DFT results

Task: estimate the PBE result for Ge5SiN8 (I-4).
Answer: conventional cell volume 318.5 Å³ and number of formula units Z 2

Q: What does PBE give for NaLiW2N2F8 (P-4m2)?
A: The conventional cell volume is 224.6 Å³, the number of formula units Z is 1 and the volume per atom is 16.04 Å³.

Q: What does r2SCAN+rVV10 give for BaPtZn (P4/nmm)?
A: The conventional cell volume (6 atoms) is 147.4 Å³.

Q: What does BEEF-vdW give for Ag2La2ON3 (Pm)?
A: The conventional cell volume (8 atoms) is 126.7 Å³.

Task: estimate the r2SCAN result for PuNbC2 (I4_1/amd).
Answer: conventional cell volume (Z = 4) 212.8 Å³

Task: estimate the r2SCAN+rVV10 result for zinc-blende CdS.
Answer: conventional cell volume 200.1 Å³ and number of atoms in the cell 8

Task: estimate the PET-OMat-S (machine-learned potential) result for Hf8NiCu3 (P4/mmm).
Answer: conventional cell volume 222.2 Å³, number of atoms in the cell 12 and volume per atom 18.52 Å³

Q: What does LDA give for AlIr (R-3m)?
A: The conventional cell volume (hexagonal axes) is 82.05 Å³ and the number of atoms in the cell is 6.

Q: What does Stillinger-Weber (force field) give for Cd5SSe4 (R3m)?
A: The conventional cell volume (hexagonal axes) is 812.6 Å³ and the number of formula units Z is 3.

Task: estimate the SevenNet-0 (machine-learned potential) result for PbCdSn2Se4 (I4/mmm).
Answer: conventional cell volume (Z = 2) 435.8 Å³ and volume per atom 27.24 Å³

Q: What does r2SCAN give for CaMg3Se4 (Pm-3m)?
A: The conventional cell volume (Z = 1) is 176.4 Å³.

Task: estimate the PBEsol result for In5PAs4 (R3m).
Answer: conventional cell volume (hexagonal axes) 828.4 Å³ and number of formula units Z 3

Q: What does r2SCAN give for LaRh2Ge2 (P4/nmm)?
A: The conventional cell volume (Z = 2) is 186.1 Å³.

Task: estimate the r2SCAN result for CmCoAl (Imma).
Answer: conventional cell volume (12 atoms) 213.4 Å³

Task: estimate the PBE result for SrCuO2 (Cmcm).
Answer: conventional cell volume 235.8 Å³ and number of atoms in the cell 16

Q: What does HSE06 give for SnGeBi2Se5 (Cm)?
A: The conventional cell volume (18 atoms) is 529.7 Å³.

Task: estimate the MACE-MPA-0 (machine-learned potential) result for La2O (P4/mmm).
Answer: conventional cell volume (Z = 1) 67.80 Å³

Task: estimate the PET-OMAD-S+D3(BJ) (machine-learned potential) result for HfZrO4 (Pc).
Answer: conventional cell volume (12 atoms) 130.6 Å³ and volume per atom 10.88 Å³

Q: What does SCAN+rVV10 give for LiSrZrAu (F-43m)?
A: The conventional cell volume (16 atoms) is 367.0 Å³ and the volume per atom is 22.94 Å³.

Task: estimate the PET-OMat-S (machine-learned potential) result for Ta2NbSbO10 (Cm).
Answer: conventional cell volume (Z = 2) 397.7 Å³

Q: What does r2SCAN+rVV10 give for NaInTe2 (R-3m)?
A: The conventional cell volume (hexagonal axes, 12 atoms) is 356.9 Å³.

Task: estimate the r2SCAN result for Hf2TaAlC4 (Pmmm).
Answer: conventional cell volume (8 atoms) 92.54 Å³ and volume per atom 11.57 Å³

Q: What does PET-OMat-S (machine-learned potential) give for TaNbN2 (P2/m)?
A: The conventional cell volume is 132.1 Å³, the number of atoms in the cell is 12 and the volume per atom is 11.01 Å³.

Q: What does HSE06 give for TaAs4O8F (P4mm)?
A: The conventional cell volume (Z = 1) is 255.8 Å³.

Q: What does PBEsol give for Al2O3 (Pnma)?
A: The conventional cell volume is 217.2 Å³ and the number of formula units Z is 4.

Q: What does PBE give for hexagonal YFeO3 (P6_3/mmc)?
A: The conventional cell volume (Z = 2) is 127.1 Å³ and the volume per atom is 12.71 Å³.

Q: What does SevenNet-l3i5 (machine-learned potential) give for HgInBr (F-43m)?
A: The conventional cell volume is 477.8 Å³ and the number of atoms in the cell is 12.

Task: estimate the r2SCAN+rVV10 result for Na4Sr2GeP4 (Cc).
Answer: conventional cell volume (44 atoms) 1087 Å³

Q: What does PET-OMat-S (machine-learned potential) give for Sc2TiNbGe2 (P-4m2)?
A: The conventional cell volume is 113.3 Å³, the number of formula units Z is 1 and the volume per atom is 18.88 Å³.

Task: estimate the r2SCAN+D4 result for K3Ag3AsP (R3m).
Answer: conventional cell volume (hexagonal axes) 637.7 Å³ and number of atoms in the cell 24

Q: What does r2SCAN+D3(BJ) give for VMoSe4 (Cm)?
A: The conventional cell volume is 238.9 Å³ and the number of atoms in the cell is 12.

Task: estimate the PET-MAD-S 1.6 (machine-learned potential) result for Au3CuAg2 (C2/m).
Answer: conventional cell volume (12 atoms) 199.3 Å³ and volume per atom 16.61 Å³